Simulation summary

r²SCAN run on VZnBiO5 (P2_1/c, #14) finished: theoretical energy gap = 3.28 eV
r²SCAN run on Pd3Ir2 (R-3m, #166) finished: magnetic moment per atom = 0.00 μB per atom
r²SCAN run on Mg8Ca (I4/mmm, #139) finished: E_f = 0.00 eV per atom
r²SCAN with HSE06 band edges run on MgB9N (R-3m, #166), magnesium vacancy, in the growth regime where the defect forms most readily (remark: further charges may be stable) finished: midgap formation energy = 0.39 eV
r²SCAN run on Pu3AlRb2O12 (R-3m, #166) finished: total spin magnetization with SOC = 4.76 μB per formula unit
PBEsol run on TaIrPtAl (R3m) (remark: doubtful) finished: E_f = -0.55 eV per atom
r²SCAN+U run on UCd2F8 (I-42m, #121) finished: abs(m_spin) on U (SOC) = 1.54 μB, total spin magnetization with SOC = 1.87 μB per formula unit
r²SCAN+rVV10 run on (221) Cu3Au-type Pt3Mg surface finished: surface energy γ = 2.14 J/m^2
r²SCAN run on Ho2TbRb3O6 (C2/m, #12) (remark: 4f levels left out) finished: theoretical energy gap = 4.09 eV
r²SCAN run on BaScSe2F (P4/mmm), at 300 K finished: frequency at 50% cumulative lattice thermal conductivity = 128 cm-1, frequency at 90% cumulative lattice thermal conductivity = 245 cm-1
PBE0 run on MgO (Fm-3m, #225), single point on the r2SCAN geometry finished: theoretical direct band gap = 7.28 eV [experiment: band gap 7.5 eV (rocksalt, approximate value)]
r²SCAN run on Zr4Ni2H9 (P-1), neutral Ni vacancy, site 2i at 0.15 0.85 0.65, Ni-rich finished: ΔEf without atomic relaxation = 1.70 eV, change in total magnetic moment = 0.0 μB
HSE12s run on PdGa2 (I4/mcm) finished: electronic DOS in a window of about ±0.2 eV centered on the Fermi energy = 0.321 states/eV per atom
r²SCAN+rVV10 shifted to the HSE06 gap run on AgZn2GaTe4 (I-42m) finished: static index of refraction (electronic only) = 2.87, ion-clamped dielectric constant = 8.26, n(589 nm) = 3.33, Δn(λ → ∞) = 0.006, Δn at 589 nm = 0.021, direct-transition absorption onset at α = 1 × 10⁴ cm⁻¹ = 1.80 eV
r²SCAN run on (100) Ga2InPtLa surface (P4/nmm, #129), 6.6 Å slab finished: electronic DOS in a window of about ±0.2 eV centered on the Fermi energy = 0.519 states/eV per atom
PBEsol run on HfV2MgO6 (R3, #146), neutral magnesium vacancy, vs. pure elements, 40 atoms/cell finished: formation energy = 2.80 eV
HSE06 run on SnMn3Cl8 (R-3m, #166) finished: maximum absolute site-projected moment within Mn spheres = 4.52 μB
r²SCAN+rVV10 run on tetragonal CuInSe2(110) covered by chalcopyrite CuAlTe2(110), fit 3 finished: work of separation = 0.34 J/m^2, minimum film–substrate interatomic distance = 2.33 Å, interface dipole = -0.14 eV
r²SCAN+U run on SnCoZnO4 (Imma, #74), evaluated at temperature T = 300 K finished: a-axis κph within one 100 nm crystallite = 7.4 W m-1 K-1, grain-interior phonon thermal conductivity parallel to b at 100 nm grain size = 11 W m-1 K-1, c-axis lattice thermal conductivity of a single 100 nm grain = 7.8 W m-1 K-1
r²SCAN run on (001) RuMoV surface (P4/nmm, #129), 9.2 Å slab finished: workfunction = 3.97 eV
r²SCAN run on (001) MoNb4Hf surface (Pmma, #51) finished: surface energy γ = 2.23 J/m^2
r²SCAN+rVV10 run on (Al2O3)0.7(Nb2O5)0.24(La2O3)0.06 glass (remark: a learned potential made the glass) finished: site-averaged Al Born charge = 2.94 e, site-averaged La Born charge = 4.13 e, site-averaged Nb Born charge = 5.13 e, site-averaged O Born charge = -2.03 e
SOGGA run on Ca4AgGeN2 (Amm2) (remark: doubtful: it includes the strain energy of another functional's geometry) finished: E_f = -0.66 eV per atom
PBEsol, at the ground state's structure run on LaYB2O6 (Pmc2_1, #26) finished: Ce(III) 5d level depth below EC (est.) = 0.06 eV